Simulation summary

r2SCAN+rVV10 with HSE06 band edges gives a Cr-on-W substitution in MoWSe2S2 (P-6m2, #187) a unpaired electrons (charge 0) of 0.00 and a unpaired electrons (charge -1) of 1. DFT (r2SCAN) gives antiperovskite Fe3SnC (Pm-3m) a field gradient Vzz (Fe) of -7.19 ×10²¹ V/m², a field gradient's asymmetry (Fe) of 0.34, a field gradient Vzz (Sn) of 3.40 ×10²¹ V/m², a field gradient's asymmetry (Sn) of 0.00, a field gradient Vzz (C) of 0.21 ×10²¹ V/m² and a field gradient's asymmetry (C) of 0.00. r2SCAN with HSE06 band edges predicts that a missing Hf atom in Zr3HfO8 (P1, #1) (in the growth that favours it most) (remark: further charges may be stable) has a formation energy with Fermi level at valence band top (charge +2) of 5.19 eV, a formation energy with Fermi level at valence band top (charge +1) of 5.74 eV, a formation energy with Fermi level at valence band top (charge 0) of 6.70 eV, a formation energy with Fermi level at valence band top (charge -1) of 8.24 eV, a formation energy with Fermi level at valence band top (charge -2) of 9.97 eV and a formation energy with Fermi level at valence band top (charge -4) of 13.58 eV. DFT (r2SCAN) predicts that L21 GaTaRu2 has a mean Bader basin volume (Ru) of 17.0 Å³, a mean Bader basin volume (Ta) of 12.5 Å³ and a mean Bader basin volume (Ga) of 11.7 Å³. BEEF-vdW gives Mn3B (Pnma, #62) a magnetic moment of 2.00 μB/atom. r2SCAN+rVV10 predicts that LaSr5Se6 (C2/m, #12) has an electrons per atom (filled shells, La 5d) of 2.0, an electrons per atom (filled shells, La 4f) of 0.2, a band centre from the Fermi level (filled shells, La 4f) of -3.56 eV, an electrons per atom (filled shells, Se 4p) of 5.2 and a band centre from the Fermi level (filled shells, Se 4p) of -4.15 eV. r2SCAN+U gives Ta2FeO6 (P42/mnm, #136) an elastic constant (C11) of 268 GPa, an elastic constant (C12) of 174 GPa, an elastic constant (C13) of 154 GPa, an elastic constant (C33) of 360 GPa, an elastic constant (C44) of 78.3 GPa and an elastic constant (C66) of 191 GPa. r2SCAN+rVV10 gives K3Pu2Cl8 (Cmmm) a site moments (Pu) of 5.18 μB.